In4PbBi3 (space group I4/mcm); r²SCAN+rVV10; ħω_p (intraband, unscreened) 4.18 eV; smallest principal Drude plasma energy ħω_p 2.59 eV; lowest plasmon energy 12.72 eV; plasmonic quality factor −ε_1/ε_2 at 633 nm 1.1; solar energy absorption of an opaque layer 20 %; daylight transmittance of a 10 nm film 12 %